r²SCAN run on β-HfMo2O8 (C2/c), (001) surface, ending in O over O and O finished: calculated electronic band gap of the surface = 3.14 eV
r²SCAN run on LiInW₂O₈ (lithium indium double tungstate) (C2/c, #15), (010) surface, terminated by 4 O over In finished: calculated electronic band gap of the surface = 3.59 eV
r²SCAN run on Cu₃Nb₂O₈ (122̄) (P1̄, #2), terminated by CuO₃ over CuNb₂O₂ finished: calculated electronic band gap of the surface = 0.59 eV